{"compound": "InGaZnO4 glass", "system": "iridium replacing gallium (Ir_Ga), averaged over sites, Fermi level at the valence band maximum, referenced to fcc Ir and alpha-Ga", "method": "r²SCAN", "remark": "the same calculation in HSE06 failed its lab check; a learned potential made the glass", "ΔH_f of the defect, charge state +2 [eV]": 2.61, "ΔH_f of the defect, charge state +1 [eV]": 3.19, "ΔH_f of the defect, charge state 0 [eV]": 4.55, "ΔH_f of the defect, charge state -1 [eV]": 7.06, "ΔH_f of the defect, charge state -2 [eV]": 9.35}
{"compound": "V₂C(110) deposited on ZnTe(110)", "method": "r2SCAN+rVV10", "remark": "this method failed a lab check: work of separation", "W_sep [J m⁻²]": 2.70}